Calculated properties

According to r2SCAN, YScOSe2 (P4/nmm) has a ΔE_hull of 88 meV/atom, a cohesive energy of the solid of 5.83 eV/atom and a mass density of 4.94 g/cm^3. According to r2SCAN+rVV10, MoCdPoO6 (P-421m) has a ΔE_hull of 18 meV/atom, a cohesive energy of the solid of 4.67 eV/atom, a mass density of 6.80 g/cm^3 and a formation energy per atom including spin-orbit coupling of -1.617 eV/atom. According to r2SCAN+rVV10, Co3S4 (C2/m) has a net spin moment of 0.00 μ_B/atom. At the r2SCAN level, Pt5Mg6 (Cmmm) shows a DOS at E_F with SOC of 0.31 per eV per atom and a SOC-corrected cohesive energy of 4.06 eV/atom. At the r2SCAN+rVV10 level, PdBa4P2 (I-42d) (absolute temperature 600 K) shows a phonon thermal conductivity along the a axis of 0.66 W m-1 K-1, a κ_L along b of 0.66 W m-1 K-1 and a c-axis phonon thermal conductivity k_ph of 0.79 W m-1 K-1. At the r2SCAN+rVV10 level, NaMgPSO3·9H2O (P21) shows an electron occupation of the 3p subshell per sulfur atom of 4.8 and a DOS-weighted average of E − E_VBM over occupied S 3p states of -0.88 eV. According to r2SCAN, of the electrons alone, at long wavelengths, ordered In0.5Al0.5Sb (P-4m2) has a birefringence magnitude of 0.005 and an optical refractive index of 3.461. According to r2SCAN+rVV10, the cubic Au(111)/rhombohedral RbIO3(11-20) interface has a shortest distance across the interface of 2.48 Å and an interface dipole barrier of 0.84 eV. At the r2SCAN level, Ga5PdSr2 (Cmcm) shows a cell volume per atom of 21.8 Å3/atom. According to r2SCAN+rVV10, PbIn2I6 (R3) has a V_zz at the Pb nucleus of -0.30 ×10²¹ V/m² and a η_Q(Pb) of 0.00. At the r2SCAN level, BaIn2ZrSe6 (P-1) shows a cell volume per atom of 31.0 Å3/atom. At the PET-MAD-S 1.6 (machine-learned potential) level, InAlGa2AsSb3 (Pm) shows a formation energy per atom of -0.26 eV/atom. At the vdW-DF3-opt1 level, AlZnBO4 (I-4) ((001) plane strained biaxially by -0.8%) shows a cell volume per atom of 10.1 Å3/atom. At the r2SCAN level, CoTa4C2 (Cmcm) shows an avg. Bader charge (Ta) of 1.38 e, an avg. Bader charge (Co) of -1.42 e and an avg. Bader charge (C) of -2.05 e. At the perturbation theory (r2SCAN) level, Sc2CaTe4 (C2/m) (temperature: 300, bands: hse06, carriers: holes, doping: 19) shows a high-frequency dielectric constant ε_∞ used in the AMSET calculation of 8.7. At the Boltzmann equation in the hybrid HSE06 level, rutile HfO2 (P42/mnm) (temperature: 300) shows an average lattice thermal conductivity at 300 K from the Boltzmann transport equation (HSE06) of 27.78 W m-1 K-1, a smallest principal value of the lattice thermal conductivity tensor at 300 K (HSE06) of 23.5 W m-1 K-1, a κ_L anisotropy (max/min) at 300 K from the HSE06 phonon BTE of 1.55, an average phonon linewidth as a percentage of frequency at 300 K from a BTE calculation at the HSE06 level of 1.36 % and a wave-like tunneling fraction of κ_L at 300 K from the Boltzmann transport equation with HSE06 of 0.76 %. Experimentally, HfO2 (phase not stated) has a thermal conductivity of 1.67 W/(m K) (311 K).